Task: estimate the PBEsol+DMFT result for VPtAl$_{2}$ [No. 123].
Answer: Sommerfeld parameter γ 18.544 mJ/(mol K²)

Task: estimate the PBEsol+DMFT result for HfTiCoIn [No. 99] (+2% [110] uniaxial strain).
Answer: Sommerfeld parameter γ 12.516 mJ/(mol K²)

Q: What does PBEsol+DMFT give for the TaRuCo(10-10) surface [No. 194] (3.6 Å thick film)?
A: The Sommerfeld parameter γ is 10.518 mJ/(mol K²).

Task: estimate the PBEsol+DMFT result for titanium monoxide (TiO) [No. 189].
Answer: Sommerfeld parameter γ 0.528 mJ/(mol K²)

Task: estimate the PBEsol+DMFT result for Co2PtNi8 [C2/m].
Answer: Sommerfeld parameter γ 226.1 mJ/(mol K²)

Task: estimate the PBEsol+DMFT result for molybdenum mononitride (MoN) [No. 62].
Answer: Sommerfeld parameter γ 1.966 mJ/(mol K²)

Q: What does PBEsol+DMFT give for Hf4CrN4 [I4/m]?
A: The Sommerfeld parameter γ is 15.462 mJ/(mol K²).

Task: estimate the PBEsol+DMFT result for Hf2NbAl [P4/mmm] (on the lattice of Hf2ZrAl).
Answer: Sommerfeld parameter γ 10.684 mJ/(mol K²)